Simulation summary

At the PBEsol level, Sr₂Se₃ in P-1 shows a unit cell volume of 145.0 Å³, a number of atoms in the cell of 5 and a volume per atom of 28.99 Å³.
According to PBEsol, RbNa₂P in Fm-3m has a unit cell volume (Z = 4) of 391.8 Å³.
At the RPBE level, NbTi₂W₃N₆ in P3m1 shows a volume of the unit cell of 124.0 Å³ and a number of atoms in the cell of 12.
At the HSE06+D3(BJ) level, V₈Te₃Se in I4mm shows a volume of the unit cell (24 atoms) of 386.1 Å³.
At the r2SCAN level, Sc4As3Te in P63/mmc shows a volume of the unit cell (Z = 2) of 346.4 Å³ and a volume per atom of 21.65 Å³.
At the SevenNet-0 (machine-learned potential) level, MgSc2SiO6 in R3 shows a cell volume V (hexagonal axes, 30 atoms) of 309.8 Å³.
At the r2SCAN+rVV10 level, Co₃InSn₂ in P6/mmm shows a unit cell volume of 101.7 Å³, a number of atoms in the cell of 6 and a volume per atom of 16.95 Å³.
At the PET-OMat-S+D3(BJ) (machine-learned potential) level, CaVI₄ in P2/m shows a volume of the conventional unit cell of 207.4 Å³, a number of formula units Z of 1 and a volume per atom of 34.56 Å³.
According to LDA, HfTiSi₂ in Cmmm has a cell volume of 121.8 Å³ and a number of atoms in the cell of 8.
At the PBEsol level, MoZrCN in P4mm shows a volume of the unit cell of 88.79 Å³ and a number of formula units Z of 2.
According to r2SCAN, Sc₃Zr₂P₄ in R-3m has a unit-cell volume (hexagonal axes, Z = 3) of 527.6 Å³.
At the PBEsol level, La₄SeS₃ in Pm-3m shows a unit cell volume of 201.5 Å³ and a number of atoms in the cell of 8.